DFT results

Cs2Zn2AsSb [P-6m2] | HSE06 | volume of the unit cell: 204.8 Å³ | number of formula units Z: 1
Tl2Li2SeTe [P4mm] | SevenNet-0 (machine-learned potential) | volume of the unit cell: 155.8 Å³ | number of atoms in the cell: 6 | volume per atom: 25.97 Å³
MgLa2SnO6 [R-3] | SOGGA | volume of the unit cell (hexagonal axes): 380.3 Å³ | number of formula units Z: 3 | volume per atom: 12.68 Å³
Ge2BiInTe5 [Cm] | r²SCAN | volume of the unit cell: 591.2 Å³ | number of formula units Z: 2 | volume per atom: 32.85 Å³
Na2SiS3 [C2/m] | PET-MAD-S 1.6 (machine-learned potential) | volume of the unit cell (Z = 4): 537.8 Å³
AlB3N2P2 [P3m1] | PBE+D3(BJ) | volume of the unit cell (Z = 1): 84.99 Å³
thallium monotelluride [I4/mcm] | r²SCAN | volume of the unit cell (16 atoms): 549.9 Å³ | volume per atom: 34.37 Å³
NbWIrCu [Pmm2] | PBEsol | volume of the unit cell: 58.39 Å³ | number of formula units Z: 1
Hf6Zr2C4N [C2/m] | r²SCAN | volume of the unit cell: 395.0 Å³ | number of atoms in the cell: 26
CsBiF6 [R-3] | PBE | volume of the unit cell (hexagonal axes): 498.9 Å³ | number of formula units Z: 3
Sr4PNI2 [P2/m] | r2SCAN+rVV10 | volume of the unit cell: 243.1 Å³ | number of formula units Z: 1
Co2MgSi [Fm-3m] | PET-OMat-S (machine-learned potential) | volume of the unit cell (16 atoms): 185.5 Å³
GeGa2O4 [Ama2] | PBEsol | volume of the unit cell (Z = 4): 407.5 Å³
Mg4InPTe4 [Cmc2_1] | HSE06 | volume of the unit cell: 1278 Å³ | number of atoms in the cell: 40 | volume per atom: 31.96 Å³
AgMgGaSe3 [I-42d] | r2SCAN+rVV10 | volume of the unit cell (48 atoms): 1197 Å³
SrLuAgS3 [Cmcm] | PET-OMAD-S (machine-learned potential) | volume of the unit cell: 518.1 Å³ | number of formula units Z: 4